Calculated properties

## Cd5SSe2Te2 (space group R3m)
DFT (PBEsol) results
remark: doubtful
volume: 23.6 Å³ per atom